the Nb-Co-Pd compound Nb2CoPd5 [#115] was studied in r²SCAN, where its volume of the conventional unit cell equals 119.1 Å³ and its number of formula units Z equals 1.

Within WC, TaV2 Laves phase [#227] is found to have a unit-cell volume (24 atoms) of 353.9 Å³.

Within r2SCAN+D3(BJ), Sc4Bi3S (scandium bismuth sulfide) [#65] is found to have a unit cell volume of 387.9 Å³ and a number of formula units Z of 2.

Within rev-vdW-DF2, Cl2 I2 S2 [#15] is found to have a volume of the unit cell of 877.2 Å³ and a number of formula units Z of 4.

ordered Cd0.5Zn0.5Te [#156] was studied in bond-order (force field), where its cell volume V (4 atoms) equals 122.8 Å³.

Within GGA-PBEsol, the Fe-Ni-Pd compound Fe3Ni3Pd2 [#65] is found to have a unit cell volume (16 atoms) of 190.4 Å³.

rhombohedral BiAlO3 [#161] was studied in PET-OMat-S (machine-learned potential), where its unit cell volume (hexagonal axes, Z = 6) equals 341.7 Å³.

Within GGA-PBEsol, CrS [P63/mmc] (remark: not the ground state) is found to have a cell volume V of 53.48 Å³ and a number of atoms in the cell of 4.

Within PBE0, Na1 O6 Si2 V1 [#15] is found to have a volume of the unit cell (40 atoms) of 428.4 Å³ and a volume per atom of 10.71 Å³.

Within HSE, LiNbS2 (lithium niobium sulfide) [#187] is found to have a cell volume (Z = 1) of 63.99 Å³.

the Mg-Au-Ag compound MgAuAg [#107] was studied in GGA-PBEsol, where its unit-cell volume (Z = 2) equals 103.4 Å³.

Within r2SCAN+rVV10, Cu10Al6TiTe16 [I-43m] is found to have a cell volume (Z = 2) of 1721 Å³.

Within r²SCAN, the Gd-Ni-Al compound GdNi3Al9 [#155] is found to have a volume of the conventional unit cell (hexagonal axes) of 1246 Å³, a number of formula units Z of 6 and a volume per atom of 15.97 Å³.

Within r2SCANh, Bi2S3 [P-3m1] is found to have a unit cell volume (Z = 1) of 136.9 Å³.

Within r²SCAN, C3 Ge1 Ti4 [#194] is found to have a unit cell volume (16 atoms) of 187.8 Å³.

CaWO4 (calcium tungsten oxide) [#88] was studied in HSE, where its conventional cell volume equals 315.8 Å³ and its number of atoms in the cell equals 24.

Within r2SCAN+rVV10, Tl5V2Cl9 [F222] is found to have a volume of the unit cell (Z = 4) of 1736 Å³ and a volume per atom of 27.13 Å³.

Within GGA-PBEsol, ScCrC2 (scandium chromium carbide) [#129] is found to have a cell volume of 81.55 Å³ and a number of formula units Z of 2.

the Hf-Ir-Ga compound HfIr2Ga [#139] was studied in GGA-PBEsol, where its unit cell volume (8 atoms) equals 123.0 Å³ and its volume per atom equals 15.38 Å³.

Within r²SCAN, Sr3N2Te [R3c] is found to have a volume of the unit cell (hexagonal axes, Z = 6) of 934.9 Å³.

the La-Ru-Au compound La4RuAu [#65] was studied in r²SCAN, where its cell volume V equals 424.0 Å³ and its number of atoms in the cell equals 12.

Within GGA-PBEsol, LaYGe3 [Cmcm] is found to have a cell volume (Z = 4) of 455.2 Å³ and a volume per atom of 22.76 Å³.

Within r2SCAN+rVV10, K2Y3Te4 [P-3m1] is found to have a volume of the unit cell of 323.7 Å³ and a number of formula units Z of 1.

Within GGA-PBE, C2 Ge2 Pb1 Si3 [#156] is found to have a unit cell volume of 132.7 Å³ and a number of atoms in the cell of 8.

RbNb2O6 (rubidium niobium oxide) [#227] was studied in PET-OMat-S (machine-learned potential), where its unit-cell volume equals 1216 Å³ and its number of formula units Z equals 8.

Within r²SCAN, W3Mo5N8 (tungsten molybdenum nitride) [#164] is found to have a unit cell volume of 161.5 Å³ and a number of formula units Z of 1.

Within r2SCAN+SOC, NbGe (niobium germanide) [#198] is found to have a unit cell volume (8 atoms) of 135.5 Å³.

Within r2SCAN+D4, pyrochlore Y2Ti2O7 [#227] is found to have a volume of the conventional unit cell (Z = 8) of 1023 Å³ and a volume per atom of 11.62 Å³.

1T-TiSe2 [#164] was studied in rev-vdW-DF2, where its volume of the unit cell equals 64.14 Å³ and its number of formula units Z equals 1.

CaB6 [Pm-3m] was studied in GGA-PBE, where its unit cell volume (7 atoms) equals 71.40 Å³.

La3Au4Ge4 [Immm] was studied in r²SCAN, where its cell volume V (Z = 2) equals 498.5 Å³.

Within EAM (force field), the Al-W compound AlW7 [#123] is found to have a cell volume of 129.5 Å³ and a number of atoms in the cell of 8.